Simulation summary

Compound; Symmetry; System; Method; Remark; mL (most magnetic element) [Bohr magnetons]; Strain energy Es [meV atom⁻¹]; Half-trace of the in-plane stress tensor (compression negative) [GPa]
Mn2CoIn; F-43m; biaxially strained by +2.4% in the (001) plane; PBEsol; doubtful; 0.015; 6.336; 2.740
WCo7; Fm-3m; +2% biaxial strain parallel to (001), zero out-of-plane strain; r2SCAN; doubtful; 0.074; 12.39; 5.509